DFT results

At the r2SCAN level, NiAs-type manganese monoarsenide shows a crystal density of 6.22 g cm⁻³, a signed distance to the hull of all other phases (positive above) of -66 meV atom⁻¹, a cohesion energy of 3.50 eV per atom and a DOS at EF of 0.40 per eV per atom. When it is measured, the density is 6.3 g/cm³.